- Ba2MnO4 [I4/mmm]: r²SCAN calculated band gap 0.7 eV
- indium aluminum sulfide (InAlS₃) [R3c], uniaxial strain ε = -4.5% along [0001]: PET-OMat-S (machine-learned potential) mean phonon thermal conductivity κ_ph at a temperature of 300 K 3.226 W/mK, basal-plane (⊥ c) lattice thermal conductivity at T = 300 K 2.885 W/mK, c-axis phonon thermal conductivity κ_ph at T = 300 K 3.909 W/mK, mean phonon thermal conductivity κ_ph at 300 K, excluding phonon-isotope scattering 3.232 W/mK
- alpha-plumbous oxide [P4/nmm], Tl dopant on a Pb site (TlPb): r²SCAN+rVV10 with HSE06 band edges (remark: further charges may be stable) acceptor ionization energy (−1/0) 0.48 eV, (−1/0) CTL below the CBM 1.42 eV
- Pb₂Cd(BO₃)₂ [C2/m]: r²SCAN shifted to the HSE06 gap with spin–orbit coupling photon energy at which the direct absorption coefficient reaches 1 μm⁻¹ 3.85 eV, calculated E_onset − E_g 0.56 eV, photon energy at which the direct absorption coefficient reaches 10 μm⁻¹ 4.11 eV, direct-transition absorption coefficient α(589 nm) 0.00 per μm, theoretical maximum power conversion efficiency of a 0.5 μm thick solar cell from direct absorption 0.2 %